Simulation summary

r²SCAN gives ScPd12Sn3 in P4/mmm a Vzz at the Sc nucleus of 0.21 ×10²¹ V/m², an asymmetry parameter of the electric field gradient at Sc of 0.00, a magnitude of e²qQ/h at the Sc site of 1.11 MHz and a maximum scandium nuclear quadrupole resonance (NQR) frequency of 0.238 MHz. r²SCAN predicts that AgCrSnS4 in Imma has a maximum phonon wavenumber of 368 cm^-1, a DOS-weighted average phonon frequency ωav of 213 cm^-1, a Debye temperature from the mean lattice vibrational frequency of 408 K, a maximum phonon gap width Δω_max of 0 cm^-1, a zero-point energy of 39.6 meV/atom and a specific heat cv at 298 K of 0.388 J g⁻¹ K⁻¹.